* Ti$_4$Co$_6$Rh$_2$In$_3$Ge in R-3m: r²SCAN formation energy -0.32 eV per atom